Simulation summary

r2SCAN meta-GGA run on ε-Al8Fe5, single selenium impurity atom (remark: it replaces Al; with a chemical potential of -0.25 eV for the replaced atom) finished: heat of solution from its element = 1.65 eV
r2SCAN meta-GGA run on Cr3B4 [Immm, No. 71], single platinum impurity atom (remark: it replaces Cr; with a chemical potential of -0.64 eV for the replaced atom) finished: heat of solution from its element = 0.79 eV
r2SCAN meta-GGA run on Pd [Fm-3m], dilute P solute (remark: it replaces Pd) finished: heat of solution from its element = -0.64 eV, heat of solution at saturation = 1.67 eV, change of volume = -3.3 Å³ per solute atom
r2SCAN+rVV10 run on rhombohedral Bi [R-3m, No. 166], single aluminum impurity atom (remark: it replaces Bi) finished: heat of solution from its element = 0.83 eV, heat of solution at saturation = 0.83 eV, change of volume = -16.1 Å³ per solute atom
r2SCAN meta-GGA run on Al2Ru3La5 [I2_13, No. 199], single arsenic impurity atom (remark: it replaces Al; with a chemical potential of -1.09 eV for the replaced atom) finished: heat of solution from its element = -2.39 eV
r2SCAN meta-GGA run on Al3Zr3C5 [P6_3/mmc, No. 194], single sulfur impurity atom (remark: it replaces C; with a chemical potential of -0.48 eV for the replaced atom) finished: heat of solution from its element = -1.13 eV
r2SCAN meta-GGA run on Er [P6_3/mmc, No. 194], single silicon impurity atom (remark: it replaces Er) finished: heat of solution from its element = -0.21 eV, heat of solution at saturation = 1.87 eV, change of volume = -29.9 Å³ per solute atom
r2SCAN meta-GGA run on A15 V3Si [Pm-3n, No. 223], single magnesium impurity atom (remark: it replaces V; with a chemical potential of -0.28 eV for the replaced atom) finished: heat of solution from its element = 1.42 eV
r2SCAN meta-GGA run on Au, single bismuth impurity atom (remark: it replaces Au) finished: heat of solution from its element = 0.68 eV, heat of solution at saturation = 0.71 eV, change of volume = 11.3 Å³ per solute atom, strongest binding with a neighbouring vacancy = 0.21 eV
r2SCAN meta-GGA run on SrIn4 [I4/mmm], dilute Si solute (remark: it replaces In; with a chemical potential of -0.09 eV for the replaced atom) finished: heat of solution from its element = 0.76 eV
r2SCAN meta-GGA run on CeZn3 [Pnma], dilute Se solute (remark: it replaces Zn; with a chemical potential of -0.3 eV for the replaced atom) finished: heat of solution from its element = -2.25 eV
r2SCAN meta-GGA run on NbRh3Ba4O12 [R-3m, No. 166], single scandium impurity atom (remark: it replaces Nb; with a chemical potential of -9.63 eV for the replaced atom) finished: heat of solution from its element = -8.51 eV
r2SCAN meta-GGA run on EuCo2As2 [I4/mmm], dilute Mn solute (remark: it replaces Co; with a chemical potential of -0.12 eV for the replaced atom) finished: heat of solution from its element = -0.17 eV
r2SCAN meta-GGA run on Ti3AlC4 [Pm-3m], dilute P solute (remark: it replaces C; with a chemical potential of 0.0 eV for the replaced atom) finished: heat of solution from its element = -0.12 eV
r2SCAN meta-GGA run on B2 FeCo [Pm-3m], dilute Ni solute (remark: it replaces Co; with a chemical potential of -0.33 eV for the replaced atom) finished: heat of solution from its element = 0.22 eV
r2SCAN+rVV10 run on rhombohedral Sb, single ruthenium impurity atom (remark: it replaces Sb) finished: heat of solution from its element = 1.16 eV, heat of solution at saturation = 2.05 eV, change of volume = -28.2 Å³ per solute atom
r2SCAN meta-GGA run on Ir3Ca5O12 [P-62m, No. 189], single yttrium impurity atom (remark: it replaces Ca; with a chemical potential of -5.61 eV for the replaced atom) finished: heat of solution from its element = -7.91 eV
r2SCAN meta-GGA run on GaTa2C MAX phase [P6_3/mmc, No. 194], single bismuth impurity atom (remark: it replaces Ga; with a chemical potential of -0.21 eV for the replaced atom) finished: heat of solution from its element = 1.99 eV
r2SCAN meta-GGA run on IrRu7O16 [Immm, No. 71], single germanium impurity atom (remark: it replaces Ru; with a chemical potential of -1.38 eV for the replaced atom) finished: heat of solution from its element = -2.94 eV
r2SCAN meta-GGA run on Ni2YGe2 [I4/mmm, No. 139], dilute boron dopant on a germanium site (remark: with a chemical potential of -0.95 eV for the replaced atom) finished: heat of solution from its element = -0.15 eV
r2SCAN meta-GGA run on W2C [P-31m, No. 162], dilute scandium dopant on a tungsten site (remark: with a chemical potential of 0.0 eV for the replaced atom) finished: heat of solution from its element = -1.62 eV
r2SCAN meta-GGA run on hexagonal Ta2N [P-31m, No. 162], single nickel impurity atom (remark: it replaces Ta; with a chemical potential of -0.39 eV for the replaced atom) finished: heat of solution from its element = 1.92 eV
r2SCAN meta-GGA run on Ti2AlN [P63/mmc], dilute Cr solute (remark: it replaces Al; with a chemical potential of -0.78 eV for the replaced atom) finished: heat of solution from its element = 0.68 eV
r2SCAN meta-GGA run on D03 AlCu3, single silicon impurity atom (remark: it replaces Al; with a chemical potential of -0.61 eV for the replaced atom) finished: heat of solution from its element = -0.04 eV
r2SCAN meta-GGA run on Pd16S7 [I-43m, No. 217], single tungsten impurity atom (remark: it replaces Pd; with a chemical potential of -0.08 eV for the replaced atom) finished: heat of solution from its element = 0.37 eV
r2SCAN meta-GGA run on B2 AlRh, single tellurium impurity atom (remark: it replaces Al; with a chemical potential of -2.33 eV for the replaced atom) finished: heat of solution from its element = 2.60 eV
r2SCAN meta-GGA run on WTi [Fd-3m, No. 227], single copper impurity atom (remark: it replaces Ti; with a chemical potential of 0.0 eV for the replaced atom) finished: heat of solution from its element = 0.38 eV
r2SCAN meta-GGA run on Nb5Se4 [I4/m], dilute Sn solute (remark: it replaces Se; with a chemical potential of -1.76 eV for the replaced atom) finished: heat of solution from its element = -0.09 eV
r2SCAN meta-GGA run on hexagonal WC [P-6m2, No. 187], single nickel impurity atom (remark: it replaces W; with a chemical potential of -0.35 eV for the replaced atom) finished: heat of solution from its element = 3.17 eV